Compound  Space group  Theory  States at the Fermi level per eV per atom of its element (Ba 5d)  States at the Fermi level per eV per atom of its element (Pt 5d)  States at the Fermi level per eV per atom of its element (Ga 4s)  States at the Fermi level per eV per atom of its element (Ga 4p)
Ga₉Pt₂Ba₃  Immm, No. 71  DFT-r2SCAN  0.49  0.25  0.037  0.30